We ran vdW-DF3-opt2 on CuBi2O2Br3 (P4/nmm, tetragonal) and found that its density is 7.36 g/cm³ and its E_hull (compound itself excluded from the hull) is 16 meV atom⁻¹.